Simulation summary

We ran r²SCAN+SOC on Hf2In2N (space group R-3m) and found that its unit cell volume (hexagonal axes) is 279.1 Å³ and its number of formula units Z is 3.
We ran AM05 on GaBP2 (space group P-4m2) and found that its unit cell volume is 61.87 Å³, its number of atoms in the cell is 4 and its volume per atom is 15.47 Å³.
We ran BEEF-vdW on SrCa3Ag (space group Pm-3m) and found that its unit cell volume is 213.4 Å³, its number of atoms in the cell is 5 and its volume per atom is 42.67 Å³.
We ran DFT-LDA on Ga4SeS3 (space group P3m1) and found that its unit cell volume is 171.9 Å³ and its number of formula units Z is 1.
When Al8As7N (space group F-43m) is calculated with r²SCANh, the unit cell volume is 1331 Å³ and the number of atoms in the cell is 64.
When Sb2S2Te (space group I4/mmm) is calculated with PET-MAD-S 1.6 (machine-learned potential), the unit cell volume is 256.2 Å³ and the number of atoms in the cell is 10.
We ran HSE06 hybrid DFT on LaNiGaSi (space group Cmcm) and found that its unit cell volume is 301.2 Å³, its number of formula units Z is 4 and its volume per atom is 18.82 Å³.
When C10H10F4N2Zn (space group P2_1/c) is calculated with r²SCAN+D3(BJ)-ATM, the unit cell volume (Z = 4) is 1024 Å³.
When ScInO3 (space group R32) is calculated with r2SCAN meta-GGA, the unit cell volume (hexagonal axes) is 370.0 Å³, the number of atoms in the cell is 30 and the volume per atom is 12.33 Å³.
When RhAl5Ir3 (space group Imm2) is calculated with MACE-MPA-0 (machine-learned potential), the unit cell volume is 255.4 Å³ and the number of formula units Z is 2.
When Ta3NbB4S2 (space group P3m1) is calculated with r²SCAN+rVV10, the unit cell volume is 129.8 Å³, the number of formula units Z is 1 and the volume per atom is 12.98 Å³.
When diamond cubic Sn is calculated with GGA-PBE, the unit cell volume is 292.2 Å³, the number of atoms in the cell is 8 and the volume per atom is 36.52 Å³.
We ran r²SCAN+rVV10 on Co3Bi2Se2 (space group C2/m) and found that its unit cell volume (28 atoms) is 558.6 Å³.
We ran PET-OMat-S (machine-learned potential) on As5AlN3P3 (space group P3m1) and found that its unit cell volume is 251.5 Å³ and its number of atoms in the cell is 12.
When TiNbPb2As2 (space group P4mm) is calculated with TM, the unit cell volume (6 atoms) is 125.6 Å³.
When InAl4Sb5 (space group I-4) is calculated with PBEsol+D3, the unit cell volume is 592.2 Å³ and the number of atoms in the cell is 20.
When Y2Bi12SnRuO24 (space group R-3) is calculated with r2SCAN meta-GGA, the unit cell volume (hexagonal axes) is 2021 Å³ and the number of atoms in the cell is 120.
We ran BLYP on wurtzite ZnPo and found that its unit cell volume (Z = 2) is 141.1 Å³.
When Sc3Ga5 (space group Pnma) is calculated with r2SCAN meta-GGA, the unit cell volume is 577.0 Å³ and the number of atoms in the cell is 32.
When Pd6TlAl (space group P4/mmm) is calculated with r2SCAN meta-GGA, the unit cell volume (Z = 1) is 124.5 Å³.
When Zn5Te4S (space group I-4) is calculated with r²SCAN+rVV10, the unit cell volume is 522.2 Å³ and the number of formula units Z is 2.
We ran PET-OMat-S (machine-learned potential) on Al2AsSb (space group Cm) and found that its unit cell volume is 642.7 Å³ and its number of formula units Z is 6.
When SrNiS3 (space group P6_3/mmc) is calculated with r2SCAN meta-GGA, the unit cell volume is 203.1 Å³ and the number of atoms in the cell is 10.
When Sn4GeSe5 (space group Pnma) is calculated with r²SCAN+rVV10, the unit cell volume (40 atoms) is 1061 Å³.